At the r²SCAN shifted to the HSE06 gap level, Ba2IrNbO6 in Fm-3m shows an E_onset (direct absorption, α = 10/μm) of 3.90 eV, a direct-transition absorption coefficient α(589 nm) of 0.00 per μm and a η_max of an ideal 0.5 μm thick solar cell (direct transitions only) of 1.2 %.